DFT results

## Ba<sub>2</sub>ZrTiN<sub>4</sub> (P4mm)
HSE06 results
calculated smallest direct gap: 1.920 eV